| Crystal | Theory | Conventional cell volume (Z = 4) [Å³] |
|---|---|---|
| cubic lithium iodide | DFT-PBEsol | 205.6 |